Simulation summary

compound & symmetry & system & functional & result \\
\hline
MgMnRu$_2$ intermetallic & R$\bar{3}$m & biaxial ε$_∥$ = -1.5%, (0001) plane & PBEsol+DMFT & largest lasting moment of a d shell in the paramagnet 2.605 μB; largest instantaneous moment of a d shell 3.028 μB \\
CrRh4NiAl2 & P4/mmm & - & PBEsol+DMFT & largest lasting moment of a d shell in the paramagnet 2.873 μB; largest instantaneous moment of a d shell 3.229 μB \\
strontium silver vanadium telluride (SrAgVTe$_3$) & P2$_1$/m & neutral vanadium on the Te site (next to 1 Ag and 2 V), 24-site supercell & PBEsol+DMFT & largest lasting moment of a d shell in the paramagnet 3.199 μB; largest instantaneous moment of a d shell 3.355 μB \\
MgCoAgIn & P-42m & - & PBEsol+DMFT & largest lasting moment of a d shell in the paramagnet 1.068 μB; largest instantaneous moment of a d shell 1.588 μB; mass enhancement of the quasiparticles 2.588 \\
copper metavanadate & P$\bar{1}$ & biaxial ε$_∥$ = -1.6%, (001) plane & PBEsol+DMFT & largest lasting moment of a d shell in the paramagnet 0.805 μB; largest instantaneous moment of a d shell 0.934 μB \\
Nb2CSi & Imm2 & - & PBEsol+DMFT & largest lasting moment of a d shell in the paramagnet 0.025 μB; largest instantaneous moment of a d shell 1.684 μB; mass enhancement of the quasiparticles 1.083 \\
MgIr$_4$NiGa$_2$ intermetallic & P4/mmm & - & PBEsol+DMFT & largest lasting moment of a d shell in the paramagnet 0.380 μB; largest instantaneous moment of a d shell 1.081 μB \\
MoPt2 & Immm & -1.6% biaxial strain in the (100) plane & PBEsol+DMFT & largest lasting moment of a d shell in the paramagnet 0.125 μB; largest instantaneous moment of a d shell 1.788 μB; mass enhancement of the quasiparticles 1.081 \\
cobalt chromium phosphide (CoCrP$_2$) & P2$_1$/m & Fe replacing Co (FeCo), doped with 25% iron & PBEsol+DMFT & largest lasting moment of a d shell in the paramagnet 0.402 μB; largest instantaneous moment of a d shell 1.916 μB \\
Mn2OSe & I-42d & on the lattice of Cd2OSe & PBEsol+DMFT & largest lasting moment of a d shell in the paramagnet 4.867 μB; largest instantaneous moment of a d shell 4.880 μB \\
Sc$_3$Rh$_2$ intermetallic & P$\bar{3}$m1 & cell parameters taken from Sc$_3$Pt$_2$ & PBEsol+DMFT & largest lasting moment of a d shell in the paramagnet 0.000 μB; largest instantaneous moment of a d shell 1.159 μB; mass enhancement of the quasiparticles 1.008 \\
titanium manganese rhodium germanide (TiMnRhGe) & F$\bar{4}$3m & - & PBEsol+DMFT & largest lasting moment of a d shell in the paramagnet 0.084 μB; largest instantaneous moment of a d shell 1.805 μB \\
ZrHf$_4$Co intermetallic & P4/mmm & under uniaxial strain of +2.4% in the [001] direction & PBEsol+DMFT & largest lasting moment of a d shell in the paramagnet 0.459 μB; largest instantaneous moment of a d shell 1.480 μB; mass enhancement of the quasiparticles 1.238 \\
MnNi$_2$In$_3$ intermetallic & P4/mmm & P = 3 GPa & PBEsol+DMFT & largest lasting moment of a d shell in the paramagnet 3.074 μB; largest instantaneous moment of a d shell 3.313 μB \\
AgCo$_4$Ni$_3$ intermetallic & P3m1 & biaxial ε$_∥$ = -1.5%, (0001) plane & PBEsol+DMFT & largest lasting moment of a d shell in the paramagnet 0.831 μB; largest instantaneous moment of a d shell 1.635 μB; mass enhancement of the quasiparticles 2.162 \\
LuCo$_4$Au intermetallic & F$\bar{4}$3m & - & PBEsol+DMFT & largest lasting moment of a d shell in the paramagnet 0.879 μB; largest instantaneous moment of a d shell 1.610 μB; mass enhancement of the quasiparticles 2.615 \\